Calculated properties

* alpha-germanium nitride: r²SCAN (remark: signs depend on the cell's orientation) linear electro-optic coefficient r11 -0.31 pm/V, linear electro-optic coefficient r13 0.30 pm/V, linear electro-optic coefficient r51 0.29 pm/V, linear electro-optic coefficient r33 0.01 pm/V
* chalcopyrite silver aluminium sulfide (I-42d): r²SCAN (remark: signs depend on the cell's orientation) linear electro-optic coefficient r41 -1.66 pm/V, linear electro-optic coefficient r63 -1.63 pm/V
* orthorhombic BaAu2SnSe4 (I222): r2SCAN and r2SCAN+rVV10 (remark: signs depend on the cell's orientation) linear electro-optic coefficient r41 5.02 pm/V, linear electro-optic coefficient r52 3.91 pm/V, linear electro-optic coefficient r63 1.79 pm/V
* ZnIn2SnO6 (R3): r²SCAN (remark: signs depend on the cell's orientation) linear electro-optic coefficient r13 -2.01 pm/V, linear electro-optic coefficient r33 -1.86 pm/V, linear electro-optic coefficient r11 -0.60 pm/V, linear electro-optic coefficient r51 -0.40 pm/V, linear electro-optic coefficient r22 -0.19 pm/V, linear electro-optic coefficient r41 0.14 pm/V
* orthorhombic KCu2NbS4 (Ama2): r²SCAN (remark: signs depend on the cell's orientation) linear electro-optic coefficient r51 -2.35 pm/V, linear electro-optic coefficient r42 1.24 pm/V, linear electro-optic coefficient r13 -1.18 pm/V, linear electro-optic coefficient r23 1.13 pm/V, linear electro-optic coefficient r33 1.05 pm/V
* trigonal BaSnTeO6 (P312): r²SCAN (remark: signs depend on the cell's orientation) linear electro-optic coefficient r41 0.20 pm/V, linear electro-optic coefficient r22 0.12 pm/V
* tetragonal Zr2TiPt4Sb4 (I-42m): r²SCAN (remark: signs depend on the cell's orientation) linear electro-optic coefficient r41 1.18 pm/V, linear electro-optic coefficient r63 1.04 pm/V
* orthorhombic Y3InO6 (Cmc21): r²SCAN (remark: signs depend on the cell's orientation) linear electro-optic coefficient r23 5.05 pm/V, linear electro-optic coefficient r33 3.57 pm/V, linear electro-optic coefficient r13 -1.51 pm/V, linear electro-optic coefficient r51 -0.39 pm/V, linear electro-optic coefficient r42 0.21 pm/V
* orthorhombic ordered Ba0.5Ca0.5Al2O4 (Imm2): r²SCAN (remark: signs depend on the cell's orientation) linear electro-optic coefficient r51 -0.91 pm/V, linear electro-optic coefficient r13 -0.51 pm/V, linear electro-optic coefficient r42 -0.45 pm/V, linear electro-optic coefficient r33 -0.37 pm/V, linear electro-optic coefficient r23 -0.18 pm/V
* monoclinic Mg4SiS6 (Cc): r²SCAN (remark: signs depend on the cell's orientation) linear electro-optic coefficient r23 -0.75 pm/V, linear electro-optic coefficient r31 -0.45 pm/V, linear electro-optic coefficient r53 -0.36 pm/V, linear electro-optic coefficient r13 -0.28 pm/V, linear electro-optic coefficient r33 -0.25 pm/V, linear electro-optic coefficient r21 0.22 pm/V
* rhombohedral Mg2ScNbO6 (R3): r²SCAN (remark: signs depend on the cell's orientation) linear electro-optic coefficient r33 13.3 pm/V, linear electro-optic coefficient r51 2.71 pm/V, linear electro-optic coefficient r22 -2.10 pm/V, linear electro-optic coefficient r13 1.69 pm/V, linear electro-optic coefficient r11 1.06 pm/V, linear electro-optic coefficient r41 0.24 pm/V
* trigonal Sr2Zn2O2TeSe (P3m1): r²SCAN (remark: signs depend on the cell's orientation) linear electro-optic coefficient r33 -2.74 pm/V, linear electro-optic coefficient r51 -0.99 pm/V, linear electro-optic coefficient r13 -0.65 pm/V, linear electro-optic coefficient r22 -0.04 pm/V